DFT results

formula	symmetry	functional	Re εr at 633 nm wavelength	imaginary part of the dielectric constant at a wavelength of 633 nm
Y3Pd12Sn	P4/mmm	r²SCAN	6.5	20
Cu1 Nb5	Cmmm	r²SCAN	-11	27
Ge6 Ir4 Mg1	I-42m	r²SCAN	11	11
Al1 Hf1 Ni1 Pd1	P63mc	r²SCAN	3.3	10